Simulation summary

## TiNbVAl (No. 216)
r²SCAN + SOC results
spin magnetisation: 0.18 T